r²SCAN+rVV10 run on Nb2NiSe5 (space group Cmcm) finished: absorptance averaged over the solar spectrum in the opaque limit = 60 %, luminous transmittance of a 10 nm thick film = 39 %, hyperbolic spectral bandwidth Δ(ħω) = 0.12 eV, average interband contribution to Im(ε) in the 800–2500 nm range = 11
DFT (r2SCAN) run on As2PdY2 (space group No. 186) finished: absorptance averaged over the solar spectrum in the opaque limit = 55 %, luminous transmittance of a 10 nm thick film = 35 %, hyperbolic spectral bandwidth Δ(ħω) = 0.00 eV, average interband contribution to Im(ε) in the 800–2500 nm range = 8.5